r²SCAN gives monoclinic Be$_2$Ge$_2$As$_3$P in C2 an elastic tensor component C$_{44}$ of 74.9 GPa, an elastic tensor component C$_{55}$ of 56.6 GPa, an elastic tensor component C$_{66}$ of 73.9 GPa, an elastic tensor component C$_{15}$ of -13.0 GPa, an elastic tensor component C$_{25}$ of -0.4 GPa and an elastic tensor component C$_{35}$ of 13.7 GPa.

r2SCAN with spin–orbit coupling gives Ag3PO4 in Pmn21 (remark: The undoped crystal's own electrons and holes change the coefficient by 10 μV/K or more up to 10¹⁹ per cm³ at 600 K and up to 10²⁰ at 900 K, and the second set's often at heavier doping and lower temperature too. Those values, of which some even have their sign reversed, hang on the gap, and on giving electrons and holes the same relaxation time. r2SCAN usually makes a gap too narrow. HSE06 gives these bands a gap of 1.85 eV) a S$_{undoped}$(600 K) of -465 uV/K and a S$_{undoped}$(900 K) of -325 uV/K.

HSE06 predicts that interstitial Na (Na$_{i}$) in tetragonal Na$_2$Li(NH$_2$)$_3$ in P4$_2$/m has a transition level ε(1+/0) measured from the VBM of 3.96 eV and a transition level ε(1+/0) measured down from the CBM of 0.03 eV.

r2SCAN+rVV10 gives trigonal ZrTaV$_2$Se$_6$ in P3 a cell volume per atom of 20.9 Å³ per atom.

r2SCAN+rVV10 gives the 119Sn Mössbauer spectrum of tetragonal Y$_5$SnTe$_4$ in I4/m a Sn Mössbauer isomer shift with respect to CaSnO$_3$ or SnO$_2$ of 1.82 mm/s, a quadrupolar splitting for Sn of -0.36 mm/s, a principal component of the electric field gradient at the tin site of 4.38 ×10²¹ V/m² and a tin electric field gradient (EFG) asymmetry parameter of 0.00.

r2SCAN+rVV10 gives tetragonal SrIr$_3$GaAl$_2$ in P4/nmm an incompressibility of 72 GPa.

r2SCAN+rVV10 predicts that GdBr₂F in #194 has a monolayer total magnetic moment of 7 μB per formula unit, an overall nucleus-to-nucleus thickness of the 2D sheet of 3.87 Å, a single-layer strain on separation from the parent crystal of 0.0 %, a bulk layer spacing d of 6.98 Å and a minimum interlayer atom–atom distance of 3.88 Å.

r2SCAN+U gives monoclinic CrSbO$_5$ in C2/c a cell volume per atom of 13.8 Å³ per atom.

PET-OMat-S+D3(BJ) (machine-learned potential) predicts that Gd substituting for Cd in zinc-blende CdTe in F-43m (1 in 16) has a substitutional energy of -1.36 eV.

GGA-PBEsol gives rhombohedral Pt$_3$Ag$_5$ in R-3m a lowest ω$_{opt}$(Γ) (< 0 if imaginary) of 79.69 cm-1, a phonon-limited basal-plane resistivity at room temperature of 5.372 μΩ·cm, a phonon-limited resistivity along the c axis at room temperature of 5.138 μΩ·cm, an electron-phonon coupling parameter of 0.158 and an average distance an electron travels between collisions at room temperature of 22.30 nm.

r²SCAN gives Ag3Zn2Ga2 in C2/m a reflectivity at 450 nm of 77 %, a reflectivity at 550 nm of 77 %, a reflectivity at 633 nm of 78 % and a reflectivity at 650 nm of 78 %.

r²SCAN gives orthorhombic TaNb$_3$AsBi$_3$ in Pmm2 (+2.4% uniaxial strain along [010]) (remark: without LO-TO splitting) a maximum zone-center phonon frequency (no LO-TO splitting) of 239 cm-1.

r²SCAN gives monoclinic Ga$_3$N$_2$Sb in Cm (remark: without LO-TO splitting) a maximum zone-center phonon frequency (no LO-TO splitting) of 755 cm-1.

r2SCAN+rVV10 gives CsSbH2Cl8 in P-1 a conduction-band effective mass at 5° from [1−11] of 1.8 m_e, a conduction-band effective mass at 6° from [1−1−1] of 2.3 m_e and a conduction-band effective mass at 15° from [110] of 7.7 m_e.

r²SCAN predicts that monoclinic Hg$_2$Ge$_2$P$_3$Sb in C2 (on the lattice of Cd2Ge2P3Sb) has a lowest ω$_{opt}$(Γ) (< 0 if imaginary) of 29.50 cm-1.

r²SCAN predicts that the Rb 3d core level of rhombohedral RbTmO$_2$ in R-3m (reference: rubidium, in space group 229) has a VBM-referenced binding energy (BE) of 109.30 eV, a core-electron binding energy shift (ΔCEBE) of -2.70 eV, an initial-state term of the binding energy shift ΔE$_B$ of -3.74 eV and a relaxation contribution to the binding energy shift of 1.04 eV.